Crystal  Space group  System  Theory  Remark  Result
triclinic C10H8N6O7  No. 2  -  r2SCAN+rVV10  -  hole effective mass along a 0.89 mₑ; effective mass of holes in a direction inclined at 14° to [011] 33 mₑ
Ta0.63Si0.24La0.13Ox glass  -  -  r2SCAN+rVV10  a learned potential made the glass  κ_min (Cahill-Pohl, 300 K) 0.75 W/(m K); Cahill minimum lattice thermal conductivity κ_min at high temperature 0.81 W/(m K); longitudinal speed of sound 3.94 km/s; shear wave speed 2.23 km/s
orthorhombic ScCu6Ga6  No. 71  -  DFT-r2SCAN  -  intensity reflection coefficient at 450 nm 63 %; intensity reflection coefficient at 550 nm 57 %; intensity reflection coefficient at 633 nm 58 %; intensity reflection coefficient at 650 nm 59 %
monoclinic Na2TiOS2  No. 14  positive charge carriers (holes)  r2SCAN with spin–orbit coupling  -  absolute Seebeck coefficient S(T = 600 K) at doping level N = 1e+18 cm⁻³ 779 μV K⁻¹; absolute Seebeck coefficient S(T = 600 K) at doping level N = 1e+19 cm⁻³ 581 μV K⁻¹; absolute Seebeck coefficient S(T = 600 K) at doping level N = 1e+20 cm⁻³ 383 μV K⁻¹; absolute Seebeck coefficient S(T = 600 K) at doping level N = 1e+21 cm⁻³ 192 μV K⁻¹
cubic W  No. 223  -1.2% biaxial strain parallel to (110)  EAM (force field)  -  lowest zone-centre optic mode frequency (negative when imaginary) 77.75 cm^-1
hexagonal La2Au3Al6  No. 189  -  DFT-r2SCAN  -  N(EF) including spin-orbit coupling 0.53 per eV per atom
tetragonal HfZr2Ga  No. 123  -  DFT-r2SCAN  -  intraband plasma frequency 4.05 eV; Fermi velocity vF (rms) 4.31 ×10⁵ m/s; ρλ 13.2 ×10⁻¹⁶ Ω m²; min. plasma freq. 3.87 eV; Drude plasma energy (maximum over directions) 4.13 eV; product of resistivity and electron mean free path along the most favourable axis 12.8 ×10⁻¹⁶ Ω m²
cubic Ca3Sc2Ge3O12  No. 230  point defect V_Ca^{×}, Ca-rich regime  DFT-r2SCAN  -  energy of formation 11.09 eV
monoclinic C8H4N2  No. 14  -  r2SCAN+rVV10  -  single-crystal elastic constant C44 3.3 GPa; single-crystal elastic constant C55 4.7 GPa; single-crystal elastic constant C66 9.3 GPa; single-crystal elastic constant C15 0.3 GPa; single-crystal elastic constant C25 -0.2 GPa; single-crystal elastic constant C35 -2.2 GPa
monoclinic Rh4SnAs3  No. 6  -  DFT-r2SCAN  -  4d-projected local density of states at the Fermi level per eV per rhodium atom 0.53; 5s-projected local density of states at the Fermi level per eV per tin atom 0.036; 5p-projected local density of states at the Fermi level per eV per tin atom 0.15; 4s-projected local density of states at the Fermi level per eV per arsenic atom 0.070; 4p-projected local density of states at the Fermi level per eV per arsenic atom 0.24
GaAs  -  In_Ga–Mg_Ga complex  DFT-HSE06  -  Eb (In_Ga^{×} + Mg_Ga′ ⇌ (In_Ga–Mg_Ga)′, isolated defects minus complex) -0.01 eV
Ge3Sn  Fm-3m  -  optB88-vdW  -  DOS within ~0.2 eV of EF 0.591 states/eV per atom
RbLa2CoO5  P4/mbm  -  DFT-HSE06  -  maximum magnitude of the atomic-sphere moment μ(Co) 1.72 μ_B
monoclinic CaCuTeO5  No. 15  -  r2SCAN shifted to the HSE06 gap  -  static refractive index n(0) 1.93; electronic dielectric constant 3.72; refractive index n (λ = 589 nm) 1.99; birefringence Δn at long wavelengths 0.117; optical anisotropy Δn (589 nm) 0.143; reciprocal dispersive power 20
orthorhombic GaAlSe3  No. 36  -  r2SCAN+rVV10  -  abs(CQ) for Al 1.79 MHz; Al NQR frequency ν_NQR (highest line) 0.507 MHz
NaLiRhF5  C2/c  -  DFT-r2SCAN  -  electron density-of-states effective mass 7.4 mₑ; Nc at 300 K 5e+20 cm^-3; E_CB2 − E_CB1 0.79 eV; hole effective mass 5.3 mₑ; effective hole mass for density of states calculations 15 mₑ; VB effective density of states at 300 K 1.4e+21 cm^-3